{"compound": "Li₂Hg₂In", "space_group": "I4mm, #107", "method": "PBE", "mean atomic volume [A^3/atom]": 20.4}